Calculated properties

ZrHfO4 [Pc, no. 7], Sr_Hf–Sr_Hf center, ordered arrangement of the alloy atoms / HSE06 (remark: the host may rearrange around Sr_Hf–Sr_Hf(0)) / association energy for neutral defects (> 0 is attractive): 0.72 eV
Mn4Zr2P3 [Amm2, no. 38] / r2SCAN / bulk modulus B0: 130 GPa